Formula	Space group	Theory	Result
Bi2O2S	P-3m1	r2SCAN shifted to the HSE06 gap	static refractive index n(0) 2.99; ε_inf 8.93; n(589 nm) 3.31; birefringence in the long-wavelength limit 0.044; Δn(589 nm) 0.031; direct absorption onset at α = 1 μm⁻¹ 2.83 eV
RbMn4(PO4)3	Pnnm	r2SCAN+U shifted to the HSE06 gap	static refractive index n(0) 1.65; ε_inf 2.73; n(589 nm) 1.67; birefringence in the long-wavelength limit 0.012; Δn(589 nm) 0.013; reciprocal dispersive power 61